DFT results

According to r²SCAN, Li₂TiV₂S₆ (lithium titanium vanadium sulfide) (No. 12) has a magnetization of 0.25 T and a degree of spin polarisation at the Fermi energy of 100 %.